DFT results

Crystal, Symmetry, Case, Theory, Remark, Highest-frequency Γ mode without LO–TO splitting [cm^-1]
SrCuTiH6, F-43m, -, PET-OMat-S (machine-learned potential), without LO-TO splitting, 1425
orthorhombic ordered Ga0.75Al0.25As0.25Sb0.75, "Pmm2, no. 25", +2.4% biaxial strain in the (100) plane, r²SCAN, without LO-TO splitting, 322
tetragonal RbLaMo2O8, "P4/nnc, no. 126", -, r²SCAN, without LO-TO splitting, 937
KSeO2F, P21/m, -, r²SCAN, without LO-TO splitting, 907